Computed values

Calculations on Ti6Al2O [P-3m1] with r2SCAN meta-GGA yield a bulk modulus of 140 GPa.